First-principles data

Cu2 Se1 (P4212)
functional: r2SCAN
energy above the convex hull: 39 meV/atom
cohesive energy of the solid: 3.56 eV per atom
DOS at the Fermi level: 0.015 per eV per atom
Sommerfeld constant without mass enhancement: 0.09 mJ/(mol K²)
density ρ: 6.00 g/cm³
observed: Cu2 Se1 (cubic, Fm-3m): density 6.71 g/cm³; Cu2 Se1 (phase not stated): cohesive energy 3.34 eV per atom (heats of formation)

Rh5 V4 (I4/mmm)
functional: r2SCAN
energy above the convex hull: 77 meV/atom
cohesive energy of the solid: 5.46 eV per atom
DOS at the Fermi level: 0.84 per eV per atom
Sommerfeld constant without mass enhancement: 17.73 mJ/(mol K²)
density ρ: 9.72 g/cm³

Y5Al3 (P63/mcm)
functional: r2SCAN
energy above the convex hull: 44 meV/atom
cohesive energy of the solid: 4.25 eV per atom
DOS at the Fermi level: 1.20 per eV per atom
Sommerfeld constant without mass enhancement: 22.64 mJ/(mol K²)
density ρ: 3.94 g/cm³

DyMg2Cu9 (P63/mmc)
functional: r2SCAN
energy above the convex hull: 0.0 meV/atom
DOS at the Fermi level: 0.37 per eV per atom
Sommerfeld constant without mass enhancement: 10.6 mJ/(mol K²)
density ρ: 7.64 g/cm³

Ag5 Sb1 Zn1 (P4/mmm)
functional: r2SCAN
energy above the convex hull: 118 meV/atom
cohesive energy of the solid: 2.53 eV per atom
DOS at the Fermi level: 0.36 per eV per atom
Sommerfeld constant without mass enhancement: 5.95 mJ/(mol K²)
density ρ: 8.96 g/cm³
DFT+SOC formation energy: 0.090 eV per atom

CsTi3Bi5 (P6/mmm)
functional: r²SCAN+rVV10
energy above the convex hull: 0.0 meV/atom
cohesive energy of the solid: 3.53 eV per atom
DOS at the Fermi level: 0.51 per eV per atom
Sommerfeld constant without mass enhancement: 10.89 mJ/(mol K²)
density ρ: 8.07 g/cm³
DFT+SOC formation energy: -0.376 eV per atom

Ca3 In2 Pd7 (R-3m)
functional: r2SCAN
energy above the convex hull: 46 meV/atom
cohesive energy of the solid: 3.98 eV per atom
DOS at the Fermi level: 0.40 per eV per atom
Sommerfeld constant without mass enhancement: 11.4 mJ/(mol K²)
density ρ: 7.72 g/cm³

Sb1 Y2 (I4/mmm)
functional: r²SCAN+rVV10
energy above the convex hull: 30 meV/atom
cohesive energy of the solid: 4.79 eV per atom
DOS at the Fermi level: 0.83 per eV per atom
Sommerfeld constant without mass enhancement: 5.85 mJ/(mol K²)
density ρ: 5.95 g/cm³
DFT+SOC formation energy: -0.963 eV per atom

K2AgCu3F12 (Cm)
functional: r2SCAN
energy above the convex hull: 8 meV/atom
cohesive energy of the solid: 3.49 eV per atom
DOS at the Fermi level: 0.22 per eV per atom
Sommerfeld constant without mass enhancement: 9.5 mJ/(mol K²)
density ρ: 3.93 g/cm³

Co1 Ga3 Pt12 (P4/mmm)
functional: r2SCAN
energy above the convex hull: 21 meV/atom
cohesive energy of the solid: 5.46 eV per atom
DOS at the Fermi level: 0.70 per eV per atom
Sommerfeld constant without mass enhancement: 26.6 mJ/(mol K²)
density ρ: 18.26 g/cm³
DFT+SOC formation energy: -0.344 eV per atom

Lu1 Mn2 Si2 (I4/mmm)
functional: r2SCAN
energy above the convex hull: 0.0 meV/atom
cohesive energy of the solid: 4.64 eV per atom
DOS at the Fermi level: 0.37 per eV per atom
Sommerfeld constant without mass enhancement: 4.40 mJ/(mol K²)
density ρ: 7.46 g/cm³

Eu2 Ge2 O1 Sc2 (I4/mmm)
functional: r2SCAN
energy above the convex hull: 0.0 meV/atom
cohesive energy of the solid: 4.92 eV per atom
DOS at the Fermi level: 0.17 per eV per atom
Sommerfeld constant without mass enhancement: 2.87 mJ/(mol K²)
density ρ: 6.13 g/cm³

Ag1 Au1 Pd1 Sn2 (P4/nmm)
functional: r2SCAN
energy above the convex hull: 115 meV/atom
cohesive energy of the solid: 3.53 eV per atom
DOS at the Fermi level: 0.34 per eV per atom
Sommerfeld constant without mass enhancement: 4.00 mJ/(mol K²)
density ρ: 10.67 g/cm³
DFT+SOC formation energy: -0.147 eV per atom

Al1 Fe3 Zr2 (R-3m)
functional: r2SCAN
energy above the convex hull: 15 meV/atom
cohesive energy of the solid: 5.12 eV per atom
DOS at the Fermi level: 0.78 per eV per atom
Sommerfeld constant without mass enhancement: 11.04 mJ/(mol K²)
density ρ: 6.81 g/cm³

Ag1 Hg1 Rb2 (P21/m)
functional: r2SCAN
energy above the convex hull: 22 meV/atom
cohesive energy of the solid: 1.31 eV per atom
DOS at the Fermi level: 0.41 per eV per atom
Sommerfeld constant without mass enhancement: 3.92 mJ/(mol K²)
density ρ: 4.77 g/cm³
DFT+SOC formation energy: -0.113 eV per atom

Ag8 Cu1 F6 (P-1)
functional: r2SCAN
energy above the convex hull: 82 meV/atom
cohesive energy of the solid: 3.10 eV per atom
DOS at the Fermi level: 0.14 per eV per atom
Sommerfeld constant without mass enhancement: 5.0 mJ/(mol K²)
density ρ: 8.00 g/cm³

Ba3 P3 Zn1 (Cmce)
functional: r²SCAN+rVV10
energy above the convex hull: 93 meV/atom
cohesive energy of the solid: 3.77 eV per atom
DOS at the Fermi level: 0.79 per eV per atom
Sommerfeld constant without mass enhancement: 13.02 mJ/(mol K²)
density ρ: 4.49 g/cm³

H8 Rh3 (Pm-3m)
functional: r2SCAN
energy above the convex hull: 8 meV/atom
cohesive energy of the solid: 3.21 eV per atom
DOS at the Fermi level: 0.29 per eV per atom
Sommerfeld constant without mass enhancement: 7.4 mJ/(mol K²)
density ρ: 7.11 g/cm³

La2Cu4Ga3Si (P-4m2)
functional: r2SCAN
energy above the convex hull: 50 meV/atom
cohesive energy of the solid: 4.14 eV per atom
DOS at the Fermi level: 0.48 per eV per atom
Sommerfeld constant without mass enhancement: 11.3 mJ/(mol K²)
density ρ: 7.09 g/cm³

Ir1 La2 Si2 (C2/m)
functional: r2SCAN
energy above the convex hull: 48 meV/atom
cohesive energy of the solid: 5.80 eV per atom
DOS at the Fermi level: 0.75 per eV per atom
Sommerfeld constant without mass enhancement: 8.85 mJ/(mol K²)
density ρ: 7.47 g/cm³
DFT+SOC formation energy: -0.935 eV per atom

Ag1 Au7 Ba2 (P-4m2)
functional: r2SCAN
energy above the convex hull: 44 meV/atom
cohesive energy of the solid: 3.59 eV per atom
DOS at the Fermi level: 0.23 per eV per atom
Sommerfeld constant without mass enhancement: 5.5 mJ/(mol K²)
density ρ: 12.02 g/cm³
DFT+SOC formation energy: -0.487 eV per atom

Ni21 P6 Sn2 (Fm-3m)
functional: r2SCAN
energy above the convex hull: 6 meV/atom
cohesive energy of the solid: 4.70 eV per atom
DOS at the Fermi level: 0.23 per eV per atom
Sommerfeld constant without mass enhancement: 16.0 mJ/(mol K²)
density ρ: 8.25 g/cm³
DFT+SOC formation energy: -0.402 eV per atom
observed: density 7.996 g/cm³ (C6Cr23 type, single crystal, X-ray density)

Sc13 Sn2 (P-1)
functional: r2SCAN
energy above the convex hull: 78 meV/atom
cohesive energy of the solid: 4.12 eV per atom
DOS at the Fermi level: 1.05 per eV per atom
Sommerfeld constant without mass enhancement: 37.2 mJ/(mol K²)
density ρ: 3.75 g/cm³
DFT+SOC formation energy: -0.194 eV per atom

In2 Pd3 Sc3 Sn1 (Amm2)
functional: r2SCAN
energy above the convex hull: 0.0 meV/atom
cohesive energy of the solid: 4.45 eV per atom
DOS at the Fermi level: 0.45 per eV per atom
Sommerfeld constant without mass enhancement: 9.63 mJ/(mol K²)
density ρ: 7.67 g/cm³
DFT+SOC formation energy: -0.846 eV per atom